First-principles data

Crystal & Space group & Functional & Convex hull distance ΔE_hull [meV/atom] & Cohesive energy per atom [eV per atom] & Crystal density [g/cc] \\
\hline
rhombohedral Ba₃MgRhO₆ & R3̄c, No. 167 & DFT (r2SCAN) & 0.0 & 5.19 & 6.28 \\